First-principles data

[r²SCAN] RuMg2Sc3 [Cmmm]: width of hyperbolic range = 0.00 eV, mean interband ε2 from 800 to 2500 nm = 37
[r²SCAN+U] CeLiNa2Br6 [P21/c]: volume = 29.2 Å³/atom
[r²SCAN+U+rVV10] Ni3(PO4)2·8H2O [C2/m], at T = 300 K: lattice thermal conductivity = 4.9 W/(m K), isotopically pure lattice thermal conductivity = 5.0 W/(m K), lattice thermal conductivity in 100 nm grains = 3.8 W/(m K), lattice thermal diffusivity = 1.8 mm²/s, isochoric heat capacity = 2.69 MJ/(m³ K)
[r²SCAN+rVV10 with HSE06 band edges] 2D heterostructure MoTeS/PtSeTe (remark: unreliable, as it has next to no gap): electron barrier from the lower sheet into the upper = -0.840 eV
[r²SCAN] GaO [Imm2]: bulk modulus = 73 GPa
[r²SCAN] PdHgNa2F6 [P1]: mean electron mass = 1.50 m_e
[r²SCAN] HfNp2UN4 [P2/m]: sizes of spin moments (with spin-orbit coupling, U) = 0.62 μB
[PET-MAD-S 1.6 (machine-learned potential)] Ca3Sb2S4Te2 [R-3m] (remark: doubtful: it includes the strain energy of another functional's geometry): energy of formation = -1.41 eV/atom
[r²SCAN] Sc6MgIr5 [Immm], (123) surface: work function = 3.95 eV
[r²SCAN+rVV10] CaLaAuTe3 [Cmcm]: mean Bader basin volume (Ca) = 15.6 Å³, mean Bader basin volume (La) = 22.6 Å³, mean Bader basin volume (Au) = 26.5 Å³, mean Bader basin volume (Te) = 40.0 Å³
[r²SCAN + SOC] CdBiSe2Br [Pnma]: valence spin splitting = 0.00 meV, valence spin splitting coefficient α = 0.00 eV Å, conduction spin splitting = 0.00 meV, conduction spin splitting coefficient α = 0.00 eV Å
[r²SCAN+rVV10] CsLi2AcBi2 [P-3m1]: energy above hull = 0.0 meV/atom, cohesive energy = 3.01 eV/atom, density = 6.29 g/cm³, formation energy with spin-orbit coupling = -0.838 eV/atom